Calculated properties

formula & symmetry & theory & unit-cell volume (6 atoms) [Å³] \\
\hline
SnTiS$_4$ & P$\bar{6}$m2 & rVV10 & 127.9 \\